We ran r2SCAN shifted to the HSE06 gap on cubic perovskite lead hafnium oxide and found that its direct absorption edge (α = 10 μm⁻¹) is 4.10 eV, its optical absorption coefficient for vertical transitions at a wavelength of 589 nm is 0.00 per μm and its limiting efficiency of a 0.5-micrometre-thick solar cell based on the direct absorption spectrum is 1.2 %. When GdFe3(BO3)4 (gadolinium ferroborate) in P3121 is calculated with r2SCAN+U, the rigidity modulus is 65 GPa and the E is 173 GPa. We ran HLE16 on CaH2PbO2Br2 in Cm (remark: doubtful) and found that its average electron effective mass is 0.82 m0. When C9H16B9CoP2 in P-1 is calculated with r2SCAN+rVV10, the C11 is 18.3 GPa, the C12 is 6.9 GPa, the C13 is 6.3 GPa, the C22 is 23.8 GPa, the C23 is 7.8 GPa and the C33 is 19.2 GPa. We ran DFT-r2SCAN on MgNb2B6 in P6/mmm and found that its TCR at 300 K is 0.47 % per K, its specific electrical resistance at 77 K is 0.89 micro-ohm cm, its ρ_wire (8 nm, 300 K, best of three axes) is 23 micro-ohm cm, its electronic mean free path λ at T = 300 K weighted by contribution to the current is 14 nm, its Drude momentum relaxation time at 300 K is 19 fs and its κ_e (Wiedemann–Franz, 300 K) is 57 W/m·K. When Rb2KAlP2 in Ibam is calculated with r2SCAN+rVV10, the average electron effective mass is 0.25 m0. When (NH4)3KCu2Cl8·4H2O in P-4 is calculated with r2SCAN+rVV10, the effective DOS N_v (T = 300 K) is 4.5e+19 per cm³, the valence-band separation E_v1 − E_v2 within the VBM spin channel is 0.13 eV and the energy distance to the opposite-spin VBM is 0.11 eV. We ran DFT-r2SCAN on CaSnO3 in P21/c and found that its ΔE_f is -2.4 eV/atom.